Calculated properties

Q: What does BEEF-vdW give for Li₉RhPt₆Al₂₀ in C2/m, No. 12?
A: The unit cell volume (72 atoms) is 1038 Å³.

Task: estimate the SevenNet-l3i5 (machine-learned potential) result for Ti₂CoPd in Cmmm, No. 65.
Answer: cell volume 116.7 Å³ and number of formula units Z 2

Task: estimate the vdW-DF-cx result for ScTe₃ in P2₁/m, No. 11.
Answer: cell volume 226.8 Å³ and number of formula units Z 2

Task: estimate the DFT-LDA result for MgZn3O4 in P3m1.
Answer: unit cell volume (8 atoms) 92.62 Å³ and volume per atom 11.58 Å³

Q: What does r²SCAN+D3(BJ) give for HfSeHBr in R3m, No. 160?
A: The volume of the conventional unit cell (hexagonal axes) is 223.2 Å³ and the number of formula units Z is 3.

Task: estimate the GGA-PBEsol result for Li₆PO₅I in F4̄3m, No. 216.
Answer: cell volume (Z = 4) 590.8 Å³

Q: What does GGA-PBEsol give for TlPF₆ in R3̄m, No. 166?
A: The unit cell volume (hexagonal axes, Z = 3) is 360.4 Å³.

Q: What does GGA-PBE give for TiMn₂B₆ in R3̄m, No. 166?
A: The unit cell volume (hexagonal axes, Z = 3) is 215.3 Å³ and the volume per atom is 7.974 Å³.